r²SCAN+U predicts that MnCa₅O₆ (space group C2/m) has a T_MFA of 9.1 K and a Weiss temperature of -9.1 K. r²SCAN predicts that Pd₂BiF₈ (space group C2/m) has a T_MFA of 183 K. r²SCAN+U gives Ga₂MnTeO₈ (space group Cmmm) a T_MFA of 17 K and a Weiss temperature of -19 K. r²SCAN gives Sr₆IrC₂N₇ (space group P2₁2₁2) a T_MFA of 95 K and a Weiss temperature of -92 K. r²SCAN gives V₂NbAs₃ (space group Pmc2₁) a T_MFA of 819 K, a Weiss temperature of -826 K, a width of the magnon spectrum of 291 meV and a maximum spin wave speed c_max of 100 km s⁻¹. r²SCAN+U predicts that CrAg₂TlF₈ (space group P2/m) has a T_MFA of 2.6 K, a Weiss temperature of -0.91 K, a width of the magnon spectrum of 0.58 meV, a maximum spin wave speed c_max of 0.31 km s⁻¹ and a minimum magnon velocity v_min of 0.04 km s⁻¹. r²SCAN predicts that ZnY₂Ge (space group P2₁/m) has a T_MFA of 127 K, a Weiss temperature of 127 K and a width of the magnon spectrum of 285 meV. r²SCAN+rVV10 gives C30H26Co3O16 (space group P-1) a T_MFA of 98 K, a Weiss temperature of -54 K and a width of the magnon spectrum of 23 meV.